Computed values

* PrB₂C₂ [P4/mbm]: DFT (r2SCAN) superconducting gap Δ neglecting 4f magnetic moments 0.15 meV, relative variation of the superconducting energy gap with 4f local moments excluded 43 %, London penetration depth in the absence of 4f moments 46 nm, superconducting ξ with 4f magnetism excluded 770 nm, phonon-enhanced Sommerfeld coefficient 3.1 mJ/(K² mol of formula units), spin-summed Fermi-level DOS 0.19 per eV per atom